## Na2Cs (hexagonal Laves-type, P63/mmc, Z = 4, 223 K)
Measured results
cell volume: 699 Å³